First-principles data

Calculations on CrMn₂Pd [Fm-3m] with r2SCAN yield a volume of the unit cell (16 atoms) of 237.3 Å³ and a volume per atom of 14.83 Å³.
Calculations on NaCdOF [P4/mmm] with r2SCAN yield a volume of the unit cell of 50.96 Å³ and a number of formula units Z of 1.
With r²SCAN+D3(BJ)-ATM, we obtain for LaAl₃O₆ [C2/c] a volume of the unit cell (40 atoms) of 517.6 Å³ and a volume per atom of 12.94 Å³.
Calculations on In₃Ga [Cmmm] with PET-OMAD-S (machine-learned potential) (remark: doubtful: it relaxed to a cell whose proportions differ from the given one's by over 8%) yield a volume of the unit cell of 189.7 Å³, a number of formula units Z of 2 and a volume per atom of 23.71 Å³.
Calculations on In2TeSe [Cm] with optB88-vdW (remark: doubtful: it relaxed to a cell whose proportions differ from the given one's by over 8%) yield a volume of the unit cell of 250.2 Å³, a number of formula units Z of 2 and a volume per atom of 31.27 Å³.
Calculations on NiSi [Pmmn] with PBEsol yield a volume of the unit cell of 45.24 Å³ and a number of atoms in the cell of 4.
Calculations on MnRhIr2 [P4/mmm] with r2SCAN yield a volume of the unit cell (Z = 1) of 55.36 Å³ and a volume per atom of 13.84 Å³.
With r2SCAN, we obtain for Dy₂Sc₃S₆ [C2/m] a volume of the unit cell of 452.5 Å³, a number of atoms in the cell of 22 and a volume per atom of 20.57 Å³.
With r2SCAN, we obtain for Li₂Ta₂Ir₂GaAl [P-4m2] a volume of the unit cell of 114.7 Å³ and a number of formula units Z of 1.
Calculations on Ba4SnTeS4 [P21/m] with r2SCAN yield a volume of the unit cell (20 atoms) of 662.8 Å³.
Calculations on Hf₂CSe MAX phase with r²SCAN+rVV10 yield a volume of the unit cell (Z = 2) of 125.7 Å³.
Calculations on AgGa₂As [P3] with r²SCAN+rVV10 yield a volume of the unit cell of 1592 Å³ and a number of formula units Z of 20.